Computed values

1. Cu2Cd3Zn4GeS10 [Pmm2]: r²SCAN+rVV10 unit cell volume 409.8 Å³, number of formula units Z 1, volume per atom 20.49 Å³
2. VWO5 [I4mm]: PET-MAD-S 1.6 (machine-learned potential) cell volume (Z = 2) 230.6 Å³
3. FrYO2 [P63/mmc]: PET-MAD-S 1.6 (machine-learned potential) conventional cell volume (Z = 2) 157.0 Å³
4. GaBNAs [No. 156]: r2SCAN meta-GGA volume of the unit cell 51.14 Å³, number of formula units Z 1
5. Th3C [No. 71]: r2SCAN meta-GGA volume of the unit cell (Z = 2) 214.9 Å³, volume per atom 26.86 Å³
6. CrAgSi [No. 62]: DFT (PBE) volume of the conventional unit cell (Z = 4) 185.6 Å³
7. hexagonal osmium diboride: r2SCAN meta-GGA cell volume V (Z = 2) 54.18 Å³
8. ordered WS0.75Te1.25 [No. 6]: rev-vdW-DF2 cell volume 287.3 Å³, number of atoms in the cell 12
9. NaLi2Sb [No. 186]: DFT (PBEsol) cell volume 180.5 Å³, number of atoms in the cell 8
10. LiNbPtZn [No. 216]: PET-OMat-S (machine-learned potential) volume of the unit cell 238.2 Å³, number of atoms in the cell 16
11. LaAg [No. 221]: MS2 unit cell volume (Z = 1) 54.22 Å³
12. HfZrTi2N4 [No. 25]: DFT (PBEsol) volume of the unit cell 83.79 Å³, number of formula units Z 1
13. ordered SiSbTe2.5Se0.5 [No. 1]: optB86b-vdW unit-cell volume 311.8 Å³, number of atoms in the cell 10
14. HfMoNiSi2 [No. 119]: HSE06 hybrid DFT unit-cell volume 149.5 Å³, number of formula units Z 2
15. NaCr2PaO8 [No. 119]: r2SCAN meta-GGA conventional cell volume 313.9 Å³, number of atoms in the cell 24
16. C15 HfV2: r²SCAN0 unit cell volume (Z = 8) 425.5 Å³
17. ordered NaTa0.5Nb0.5O3 [No. 5]: r²SCAN+rVV10 conventional cell volume 264.2 Å³, number of atoms in the cell 20
18. MnIn [No. 123]: DFT (PBEsol) unit-cell volume (2 atoms) 32.57 Å³
19. 9R perovskite barium metasilicate: r2SCAN meta-GGA unit cell volume (hexagonal axes) 533.0 Å³, number of formula units Z 9
20. SnGeSe2 [No. 26]: r²SCAN+rVV10 unit cell volume 202.4 Å³, number of formula units Z 2
21. aluminium orthovanadate [No. 20]: r2SCAN meta-GGA cell volume V 498.5 Å³, number of formula units Z 4
22. Rb2AgGdCl6 [No. 225]: r²SCAN+rVV10 cell volume (40 atoms) 1193 Å³
23. TiVMnNi [P4mm]: DFT (PBEsol) unit-cell volume (Z = 1) 48.79 Å³, volume per atom 12.20 Å³
24. HfMoN2 [P-3m1]: r2SCAN meta-GGA volume of the unit cell 43.60 Å³, number of formula units Z 1